Calculated properties

Q: What does HSEsol give for a gallium substitutional on germanium (Ga$_{Ge}$) (site 2 of 3) in Al1 Ca2 Cu3 Ge4 (P-4m2) (12.5% Ga)?
A: The density of states N(E) averaged over approximately E$_{F}$ ± 0.4 eV is 0.207 states/eV per atom.